Simulation summary

[PBEsol] TiVO4 (Cmmm): magnetic moment = 1.00 μB/formula unit
[LDA] MnZn₂ (#123) (remark: not the ground state): net magnetic moment = 2.60 μB per formula unit
[r2SCAN+rVV10] Rb4Ge12Si11 (Pm-3n): magnetic moment = 0.00 μB per formula unit
[r2SCAN] K₃Pd₈Hg (#8) (remark: the magnetic order is undecided): magnetic moment = 0.45 μB/formula unit
[r2SCAN] Zn₄CO (#4): magnetic moment per formula unit = 0.00 μB
[r2SCAN] W₃I₇ (#15): magnetic moment per formula unit = 0.00 μB
[optB88-vdW] manganese diboride (#65) (remark: not the ground state): total magnetic moment per formula unit = 1.89 μB
[r2SCAN] YPtSn (Pnma): net magnetic moment per f.u. = 0.00 μB
[r2SCAN+U] NaPuSn₂Cl₈ (#2): magnetic moment = 5.00 μB/formula unit
[r2SCAN] GaB (#69): magnetic moment per formula unit = 0.00 μB
[r2SCAN+U] nickel trifluoride (#12): net magnetic moment = 1.0 μB/formula unit
[r2SCAN] Ba₂BiF (#139): total magnetic moment = 0.00 μB per formula unit